Simulation summary

1. CrB-type ScSi: r²SCAN+rVV10 unit cell volume (Z = 4) 143.8 Å³
2. cadmium oxide CdO [Fm-3m]: DFT-PBE volume of the conventional unit cell 109.1 Å³, number of formula units Z 4, volume per atom 13.64 Å³
3. beta-InSe [P63/mmc]: rVV10 unit cell volume 247.0 Å³, number of formula units Z 4
4. Al1 C2 N1 Si2 [R3m]: DFT (r2SCAN) unit cell volume (hexagonal axes, 18 atoms) 186.8 Å³
5. Co-Cu compound Co5Cu7 [Cmmm]: DFT (r2SCAN) unit cell volume 270.6 Å³, number of atoms in the cell 24, volume per atom 11.27 Å³
6. titanium niobium boride TiNb3B4 [Pmm2]: PET-OMat-S (machine-learned potential) unit cell volume 90.72 Å³, number of atoms in the cell 8, volume per atom 11.34 Å³
7. 24R-SiC: DFT (LDA) conventional cell volume (hexagonal axes) 490.4 Å³, number of formula units Z 24
8. Hf12 N15 P1 [R3]: r²SCANh unit cell volume (hexagonal axes) 950.0 Å³, number of atoms in the cell 84, volume per atom 11.31 Å³
9. In-Pd-Au compound InPdAu6 [I4/mmm]: PET-OMat-S (machine-learned potential) volume of the unit cell 287.3 Å³, number of formula units Z 2
10. Hf-Ru-Rh-In compound HfRuRh2In2 [P3m1]: DFT (r2SCAN) cell volume V 99.06 Å³, number of formula units Z 1
11. B1 Ir3 K1 Si2 Th1 [P4/nmm]: r²SCAN+rVV10 cell volume V (16 atoms) 332.6 Å³
12. barium tin fluoride BaSnF6 [R-3m]: PET-MAD-S 1.6 (machine-learned potential) unit-cell volume (hexagonal axes) 363.2 Å³, number of atoms in the cell 24, volume per atom 15.13 Å³
13. sodium iron tin sulfide Na2FeSnS4 [I-4]: DFT (r2SCAN) unit cell volume (16 atoms) 398.4 Å³
14. hafnium platinum germanide HfPtGe [Pnma]: r²SCAN+D4 volume of the conventional unit cell (12 atoms) 200.3 Å³
15. Cl2 O2 Sn2 Zn1 [C2/m]: r²SCAN+rVV10 cell volume V (Z = 2) 269.9 Å³
16. scandium technetium boride ScTcB2 [Pnma]: DFT (r2SCAN) unit-cell volume (16 atoms) 182.6 Å³, volume per atom 11.41 Å³
17. HgMo6Se6S2 [R-3]: DFT (r2SCAN) volume of the unit cell (hexagonal axes, Z = 3) 943.6 Å³
18. Ta-Co-Ni-Al compound TaCoNiAl [P4mm]: SevenNet-0 (machine-learned potential) volume of the unit cell 51.80 Å³, number of atoms in the cell 4
19. rubidium copper carbide RbCuC2 [P42/mmc]: DFT-PBEsol volume of the conventional unit cell 196.8 Å³, number of atoms in the cell 8, volume per atom 24.59 Å³
20. strontium gallium oxide SrGa4O7 [C2/c]: hybrid DFT (HSE06) conventional cell volume 686.7 Å³, number of atoms in the cell 48
21. silver potassium bromide AgKBr2 [P4/mmm]: DFT-PBE volume of the conventional unit cell (Z = 3) 329.4 Å³, volume per atom 27.45 Å³
22. lead cadmium tin selenide Pb2Cd2SnSe5 [C2/m]: hybrid DFT (HSE06) unit cell volume (Z = 2) 527.2 Å³, volume per atom 26.36 Å³
23. trirutile ZnSb2O6: r²SCAN+D4 cell volume V 202.1 Å³, number of formula units Z 2
24. As1 N1 U1 [P4/nmm]: r²SCAN+rVV10 unit cell volume (Z = 2) 97.26 Å³
25. Hg2 O6 S2 [R-3]: DFT (r2SCAN) unit cell volume (hexagonal axes, Z = 3) 573.0 Å³
26. As2 Ga1 In3 P1 Sb1 [Cm]: DFT-PBEsol unit-cell volume 440.1 Å³, number of atoms in the cell 16
27. strontium yttrium sulfide SrY2S3 [Immm]: DFT (r2SCAN) cell volume 273.5 Å³, number of formula units Z 2, volume per atom 22.79 Å³
28. In-Au-Ni-Sn compound InAuNiSn [P3m1]: SCAN+rVV10 volume of the unit cell (Z = 1) 75.77 Å³, volume per atom 18.94 Å³
29. molybdenum cobalt sulfide Mo2CoS4 [C2/m]: GFN1-xTB (tight binding) unit cell volume (Z = 2) 224.5 Å³
30. iron boride FeB [P-6m2]: DFT-PBEsol unit cell volume (2 atoms) 15.94 Å³, volume per atom 7.968 Å³
31. Pb4SnTe5 [Immm]: DFT-PBEsol unit cell volume 659.2 Å³, number of formula units Z 2
32. Sc-Pd compound ScPd [Pm-3m]: RPBE cell volume V (Z = 1) 37.52 Å³